DFT results

| crystal | space group | method | remark | total magnetic moment per formula unit [Bohr magnetons] |
|---|---|---|---|---|
| RbNiCl3 (rubidium nickel chloride) | #194 | r2SCAN | - | 0.00 |
| CaNd3Te4 | #221 | r2SCAN | 4f moments left out | 0.00 |